Task: estimate the Boltzmann equation in PET-OMat, on a structure that the potential relaxed and DFT didn't result for In6UO12 in R-3 (temperature: 300).
Answer: relative weight of the Wigner coherence term in κ_lat at 300 K (BTE with an ML interatomic potential) 13 %, four-phonon scattering fraction for heat-carrying phonons at 300 K (BTE, MLIP) 4 % and MFP below which phonons contribute 50% of κ_lat at 300 K (ML potential, BTE) 31.5 nm

Task: estimate the Boltzmann equation in PET-MAD, on a structure that the potential relaxed and DFT didn't result for TaAlO4 in I4_1md (temperature: 300, grain: 20).
Answer: relative weight of the Wigner coherence term in κ_lat at 300 K (BTE with an ML interatomic potential) 5 %, four-phonon scattering fraction for heat-carrying phonons at 300 K (BTE, MLIP) 5 %, MFP below which phonons contribute 50% of κ_lat at 300 K (ML potential, BTE) 45.0 nm and mean phonon thermal conductivity κph at 300 K and 20 nm grain size from the Boltzmann transport equation with a machine-learned interatomic potential 4.74 W m⁻¹ K⁻¹

Task: estimate the Boltzmann equation in PET-MAD, on a structure that the potential relaxed and DFT didn't result for CaZnAsF in R-3m (temperature: 300).
Answer: relative weight of the Wigner coherence term in κ_lat at 300 K (BTE with an ML interatomic potential) 8 %, four-phonon scattering fraction for heat-carrying phonons at 300 K (BTE, MLIP) 8 % and MFP below which phonons contribute 50% of κ_lat at 300 K (ML potential, BTE) 21.7 nm

Task: estimate the Boltzmann equation in PET-MAD, on a structure that the potential relaxed and DFT didn't result for OsCaK2O6 in Fm-3m (temperature: 300).
Answer: relative weight of the Wigner coherence term in κ_lat at 300 K (BTE with an ML interatomic potential) 5 %, four-phonon scattering fraction for heat-carrying phonons at 300 K (BTE, MLIP) 31 % and MFP below which phonons contribute 50% of κ_lat at 300 K (ML potential, BTE) 30.0 nm

Q: What does Boltzmann equation in PET-MAD, on a structure that the potential relaxed and DFT didn't give for CsZnSb2 in P21/c (temperature: 300)?
A: The relative weight of the Wigner coherence term in κ_lat at 300 K (BTE with an ML interatomic potential) is 31 %, the four-phonon scattering fraction for heat-carrying phonons at 300 K (BTE, MLIP) is 26 % and the MFP below which phonons contribute 50% of κ_lat at 300 K (ML potential, BTE) is 5.1 nm.

Q: What does Boltzmann equation in PET-MAD, on a structure that the potential relaxed and DFT didn't give for NbLaO4 in C2/c (temperature: 300)?
A: The relative weight of the Wigner coherence term in κ_lat at 300 K (BTE with an ML interatomic potential) is 13 %, the four-phonon scattering fraction for heat-carrying phonons at 300 K (BTE, MLIP) is 10 % and the MFP below which phonons contribute 50% of κ_lat at 300 K (ML potential, BTE) is 8.8 nm.

Task: estimate the Boltzmann equation in PET-MAD, on a structure that the potential relaxed and DFT didn't result for Ba3GeS in Pnma (temperature: 300).
Answer: relative weight of the Wigner coherence term in κ_lat at 300 K (BTE with an ML interatomic potential) 24 %, four-phonon scattering fraction for heat-carrying phonons at 300 K (BTE, MLIP) 10 % and MFP below which phonons contribute 50% of κ_lat at 300 K (ML potential, BTE) 6.4 nm

Task: estimate the Boltzmann equation in PET-OMAD, on a structure that the potential relaxed and DFT didn't result for TlP2N3F2 in Fdd2 (temperature: 300).
Answer: relative weight of the Wigner coherence term in κ_lat at 300 K (BTE with an ML interatomic potential) 18 %, four-phonon scattering fraction for heat-carrying phonons at 300 K (BTE, MLIP) 13 % and MFP below which phonons contribute 50% of κ_lat at 300 K (ML potential, BTE) 3.7 nm

Task: estimate the Boltzmann equation in PET-OMat, on a structure that the potential relaxed and DFT didn't result for YbBr2 in Pbcn (temperature: 300).
Answer: relative weight of the Wigner coherence term in κ_lat at 300 K (BTE with an ML interatomic potential) 32 %, four-phonon scattering fraction for heat-carrying phonons at 300 K (BTE, MLIP) 13 % and MFP below which phonons contribute 50% of κ_lat at 300 K (ML potential, BTE) 3.1 nm

Q: What does Boltzmann equation in PET-MAD, on a structure that the potential relaxed and DFT didn't give for CaI2 in P-3m1 (temperature: 300)?
A: The relative weight of the Wigner coherence term in κ_lat at 300 K (BTE with an ML interatomic potential) is 13 %, the four-phonon scattering fraction for heat-carrying phonons at 300 K (BTE, MLIP) is 17 % and the MFP below which phonons contribute 50% of κ_lat at 300 K (ML potential, BTE) is 15.1 nm.

Task: estimate the Boltzmann equation in PET-OMat, on a structure that the potential relaxed and DFT didn't result for CeSrO3 in Pnma (temperature: 300).
Answer: relative weight of the Wigner coherence term in κ_lat at 300 K (BTE with an ML interatomic potential) 23 %, four-phonon scattering fraction for heat-carrying phonons at 300 K (BTE, MLIP) 14 % and MFP below which phonons contribute 50% of κ_lat at 300 K (ML potential, BTE) 14.0 nm

Q: What does Boltzmann equation in PET-MAD, on a structure that the potential relaxed and DFT didn't give for Hf2PtSe4S2 in P3m1 (temperature: 300)?
A: The relative weight of the Wigner coherence term in κ_lat at 300 K (BTE with an ML interatomic potential) is 1 %, the four-phonon scattering fraction for heat-carrying phonons at 300 K (BTE, MLIP) is 7 % and the MFP below which phonons contribute 50% of κ_lat at 300 K (ML potential, BTE) is 65.6 nm.

Q: What does Boltzmann equation in PET-MAD, on a structure that the potential relaxed and DFT didn't give for HfCuTlSe3 in Cmcm (temperature: 300)?
A: The relative weight of the Wigner coherence term in κ_lat at 300 K (BTE with an ML interatomic potential) is 14 %, the four-phonon scattering fraction for heat-carrying phonons at 300 K (BTE, MLIP) is 17 % and the MFP below which phonons contribute 50% of κ_lat at 300 K (ML potential, BTE) is 4.0 nm.

Q: What does Boltzmann equation in PET-MAD, on a structure that the potential relaxed and DFT didn't give for HfRuTe in F-43m (temperature: 300)?
A: The relative weight of the Wigner coherence term in κ_lat at 300 K (BTE with an ML interatomic potential) is 1 %, the four-phonon scattering fraction for heat-carrying phonons at 300 K (BTE, MLIP) is 3 % and the MFP below which phonons contribute 50% of κ_lat at 300 K (ML potential, BTE) is 32.7 nm.

Q: What does Boltzmann equation in PET-OMat, on a structure that the potential relaxed and DFT didn't give for Ho2LaSbO3 in C2/m (temperature: 300)?
A: The relative weight of the Wigner coherence term in κ_lat at 300 K (BTE with an ML interatomic potential) is 7 %, the four-phonon scattering fraction for heat-carrying phonons at 300 K (BTE, MLIP) is 12 %, the MFP below which phonons contribute 50% of κ_lat at 300 K (ML potential, BTE) is 24.9 nm, the a-axis lattice thermal conductivity at 300 K (BTE, machine-learned potential) is 2.66 W m⁻¹ K⁻¹, the lattice contribution to the thermal conductivity along b at 300 K (Boltzmann transport, ML interatomic potential) is 4.11 W m⁻¹ K⁻¹ and the c-axis phonon thermal conductivity κph at T = 300 K (Boltzmann transport equation, MLFF) is 1.84 W m⁻¹ K⁻¹.

Task: estimate the Boltzmann equation in PET-OMAD, on a structure that the potential relaxed and DFT didn't result for CsBaSb in Pnma (temperature: 300).
Answer: relative weight of the Wigner coherence term in κ_lat at 300 K (BTE with an ML interatomic potential) 12 %, four-phonon scattering fraction for heat-carrying phonons at 300 K (BTE, MLIP) 18 % and MFP below which phonons contribute 50% of κ_lat at 300 K (ML potential, BTE) 8.8 nm